Compound; Space group; Theory; Result
orthorhombic zirconium titanium vanadium germanide (Zr3TiV2Ge4); No. 38; DFT-PBEsol; "cell volume 334.6 Å³; number of atoms in the cell 20"
cubic Co-Al compound Co3Al; No. 225; DFT-r2SCAN; "cell volume (16 atoms) 181.0 Å³; volume per atom 11.31 Å³"